Calculated properties

When K2CoSe2 in Ibam is calculated with r2SCAN+rVV10, the square root of the a-axis mean-square displacement of K at 298 K is 0.153 Å, the K rms displacement from equilibrium along b, ⟨u_b²⟩^(1/2), at 298 K is 0.152 Å, the rms displacement of K along c at 298 K is 0.148 Å, the square root of the a-axis mean-square displacement of Co at 298 K is 0.123 Å, the Co rms displacement from equilibrium along b, ⟨u_b²⟩^(1/2), at 298 K is 0.128 Å and the rms displacement of Co along c at 298 K is 0.118 Å.